DFT results

Task: estimate the r2SCAN+rVV10 result for a (101)-oriented surface of bismuth thorium telluride (BiThTe) in P4/nmm, tetragonal.
Answer: surface formation energy 0.8 J m⁻²

Q: What does HSE06+D3 give for BiS$_{2}$ (bismuth disulfide) in C2/m, monoclinic?
A: The formation energy per atom is -0.4 eV atom⁻¹.

Task: estimate the HSE06 hybrid DFT result for the Pt-Cu-Al compound PtCu$_{5}$Al$_{4}$ in P3m1, trigonal (-1.2% biaxial strain parallel to (0001)).
Answer: mean atomic volume 14 Å3/atom

Task: estimate the r2SCAN meta-GGA result for the Pd-Pt-Zn compound Pd$_{2}$Pt$_{3}$Zn$_{3}$ in Immm, orthorhombic.
Answer: CIELAB lightness 85, redness (a*) -2, yellowness (b*) 2 and chroma in the CIE L*a*b* colour space 3

Task: estimate the PET-OMat-S (machine-learned potential) result for chromium germanide (Cr$_{3}$Ge) in P6$_{3}$/mmc, hexagonal.
Answer: mean atomic volume 12 Å3/atom

Task: estimate the HSE06+SOC result for AlAs$_{0.6875}$Sb$_{0.3125}$/In$_{0.4375}$Ga$_{0.5625}$As, coherently strained to (001)-oriented InP.
Answer: conduction band offset ΔE$_{c}$ (positive if lower in AlAs$_{0.6875}$Sb$_{0.3125}$) -0.758 eV, valence band offset ΔE$_{v}$ (positive if lower in In$_{0.4375}$Ga$_{0.5625}$As) -0.138 eV, computed energy gap of AlAs$_{0.6875}$Sb$_{0.3125}$ 1.52 eV and computed energy gap of In$_{0.4375}$Ga$_{0.5625}$As 0.627 eV

Task: estimate the r2SCAN+U result for hexagonal tungsten bronze iron(III) fluoride (T/K = 300).
Answer: force from third-order IFCs as % of that from second-order IFCs at classical thermal displacements 19, four-phonon percentage of the total scattering rate of heat-carrying phonons 14 and wave-like tunneling share of κ$_{L}$ in percent 20

Task: estimate the r2SCAN+rVV10 result for KSnS3 in P-1.
Answer: average QTAIM atomic volume of K 22.0 Å^3, average QTAIM atomic volume of Sn 16.3 Å^3 and average QTAIM atomic volume of S 31.0 Å^3

Task: estimate the r2SCAN meta-GGA result for GdCoC in P42/mmc.
Answer: C11 309 GPa, C12 47.6 GPa, C13 64.9 GPa, C33 208 GPa, C44 38.8 GPa and C66 26.8 GPa

Task: estimate the r2SCAN+rVV10 result for melt-quenched amorphous Si–Al–B–O (27.9 at.% Si, 4.5 at.% Al, 2.1 at.% B and 65.6 at.% O) (remark: a learned potential made the glass).
Answer: ρ 2.21 g/cm3

Q: What does r2SCAN+rVV10 with HSE06 band edges give for Pnma NdBO3(101) on P-421m AgYTe2(001) (remark: 4f levels left out)?
A: The valence band offset ΔE$_{v}$ (positive if lower in AgYTe$_{2}$) is -3.30 eV and the conduction band offset ΔE$_{c}$ (positive if lower in AgYTe$_{2}$) is 1.68 eV.

Q: What does r2SCAN meta-GGA give for silver gold fluoride (Ag$_{2}$AuF) in P4/mmm, tetragonal?
A: The absorption cross section per particle volume (C$_{abs}$/V) for a small sphere immersed in water, 400 to 700 nm is 37 μm²/μm³ and the absorption cross section per particle volume (C$_{abs}$/V) for a small sphere immersed in water, 700 to 1350 nm is 2.6 μm²/μm³.

Q: What does r2SCAN meta-GGA give for the La-In-Ga compound La$_{3}$In$_{2}$Ga$_{4}$ in C2/m, monoclinic?
A: The C46 is -0.8 GPa.

Q: What does r2SCAN+rVV10 give for the La-Mg-Bi compound LaMg$_{2}$Bi$_{2}$ in Cmcm, orthorhombic?
A: The average QTAIM atomic volume of La is 24.8 Å^3, the average QTAIM atomic volume of Mg is 16.5 Å^3 and the average QTAIM atomic volume of Bi is 40.9 Å^3.

Q: What does r2SCAN meta-GGA give for the Mg-Ni-Ga compound MgNiGa in Imma, orthorhombic?
A: The D(E$_{F}$) is 0.29 per eV per atom.

Task: estimate the r2SCAN+rVV10 shifted to the HSE06 gap result for Sr$_{2}$Ca$_{2}$BiSbO in I4mm, tetragonal.
Answer: computed absorption onset relative to the band gap 0.13 eV, lowest photon energy with direct absorption coefficient α$_{dir}$ ≥ 10 μm⁻¹ 2.39 eV, absorption coefficient at 589 nm from direct transitions 5.6 per μm and ideal PCE at 0.5 μm absorber thickness (direct transitions only) 28.3 %

Task: estimate the r2SCAN meta-GGA result for Ta2AuC in R-3m.
Answer: unscreened Drude plasma energy 5.57 eV, smallest principal value of unscreened ħω_p 4.34 eV, lowest-energy plasmon 18.35 eV, −Re(ε)/Im(ε) at a wavelength of 633 nm 0.04, solar absorptance of an opaque sample 44 % and daylight transmittance of a 10 nm film 26 %

Task: estimate the r2SCAN meta-GGA result for praseodymium ruthenium germanide (Pr$_{3}$Ru$_{2}$Ge$_{2}$) in Pbcm, orthorhombic (remark: 4f levels left out).
Answer: computed energy band gap 0.0 eV

Task: estimate the r2SCAN+rVV10 result for Fm-3m Al(111) on P-31c Ti3O(10-11), fit 3.
Answer: ideal work of separation (W$_{sep}$) 3.44 J m⁻², shortest nearest-neighbour distance across the interface 2.61 Å and CPD 0.528 eV

Q: What does r2SCAN+U give for VSiO$_{3}$ in C2/c, monoclinic?
A: The formation energy per atom is -2.7 eV atom⁻¹.

Q: What does r2SCAN meta-GGA give for Ta6WFe in I4/mmm?
A: The shortest Ta–Fe bond length is 2.75 Å, the shortest Ta–W bond length is 2.75 Å and the NN Ta–Ta separation is 2.84 Å.

Q: What does r2SCAN+rVV10 give for melt-quenched amorphous Ti–Al–Ta–O (20.2 at.% Ti, 9.9 at.% Al, 4.1 at.% Ta and 65.7 at.% O) (remark: a learned potential made the glass; this method failed its lab check; its conductivities tend to be low)?
A: The Allen–Feldman κ at 100 K is 0.466 W/(m·K), the Allen–Feldman κ at 150 K is 0.700 W/(m·K), the Allen–Feldman κ at 200 K is 0.876 W/(m·K), the Allen–Feldman κ at 250 K is 1.01 W/(m·K), the Allen–Feldman κ at 400 K is 1.22 W/(m·K) and the Allen–Feldman κ at 500 K is 1.29 W/(m·K).

Q: What does r2SCAN meta-GGA give for vanadium chromium aluminum carbide (VCrAlC) in R3m, rhombohedral?
A: The ρ × λ (worst axis) is 35.5 ×10⁻¹⁶ Ω m².

Task: estimate the PET-MAD-S 1.6+D3(BJ) (machine-learned potential) result for an ultrathin sheet of CaPS$_{3}$ in R-3, rhombohedral (2 monolayers).
Answer: cleavage energy 0.3 J m⁻²